{"formula": "Hf₂MoNi", "sg": "P4/mmm", "xc": "vdW-DF3-opt1", "unit-cell volume (Z = 1) [Å³]": 66.46}
{"formula": "Sc₆InSi₂", "sg": "Immm", "xc": "r2SCAN meta-GGA", "conventional cell volume (36 atoms) [Å³]": 768.2}
{"formula": "chloromagnesite (magnesium chloride)", "xc": "PBE+D2", "cell volume V (hexagonal axes, Z = 3) [Å³]": 205.1}
{"formula": "wurtzite boron arsenide", "xc": "GFN1-xTB (tight binding)", "unit cell volume (Z = 2) [Å³]": 52.26, "volume per atom [Å³]": 13.07}
{"formula": "La₆Co₂Rh", "sg": "P3̄1m", "xc": "r2SCAN+rVV10", "volume of the conventional unit cell [Å³]": 281.5, "number of atoms in the cell": 9}
{"formula": "YSc₂Bi₂Te", "sg": "P6₃/mmc", "xc": "r2SCAN meta-GGA", "volume of the conventional unit cell [Å³]": 337.9, "number of atoms in the cell": 12}
{"formula": "rhombohedral bismuth telluride", "xc": "PBE0", "unit cell volume (hexagonal axes, Z = 3) [Å³]": 545.9, "volume per atom [Å³]": 36.39}
{"formula": "Ba₂ZrTiO₆", "sg": "Fm3̄m", "xc": "rigid-ion Morse (force field)", "unit cell volume [Å³]": 548.4, "number of formula units Z": 4}
{"formula": "Na7AgPd4Te8", "sg": "Pmn21", "xc": "r2SCAN meta-GGA", "unit cell volume (Z = 2) [Å³]": 1072}
{"formula": "ScTiP₂", "sg": "R3̄m", "xc": "DFT (PBEsol)", "conventional cell volume (hexagonal axes, 12 atoms) [Å³]": 196.4}
{"formula": "SrCu2Ge2O7", "sg": "Pnma", "xc": "r2SCAN+U", "unit cell volume (48 atoms) [Å³]": 627.4, "volume per atom [Å³]": 13.07}
{"formula": "InGaN₂", "sg": "Pmn2₁", "xc": "GFN1-xTB (tight binding)", "volume of the unit cell [Å³]": 119.2, "number of formula units Z": 2, "volume per atom [Å³]": 14.90}